Calculated properties

Within DFT-r2SCAN, CdCu4 intermetallic (I4/m, no. 87) is found to have a conventional cell volume of 131.2 Å³, a number of atoms in the cell of 10 and a volume per atom of 13.12 Å³.

Within DFT-PBEsol, La2Y3 intermetallic (R-3m, no. 166) is found to have a conventional cell volume (hexagonal axes) of 482.4 Å³, a number of atoms in the cell of 15 and a volume per atom of 32.16 Å³.